Calculated properties

CoRhLaAs₂ in P4/nmm, #129, substitutional Ga on the As site (Ga_{As}) (5-fold site), with 25% gallium | MS0 | density of states within about 0.4 eV of the Fermi level: 0.454 states/eV per atom
CuNi₂Pt₄Co in P4mm, #99 | DFT-PBEsol | density of states within about 0.4 eV of the Fermi level: 1.210 states/eV per atom | spin polarisation near the Fermi level: -35.27 % | largest spin moment on one atom: 1.951 μB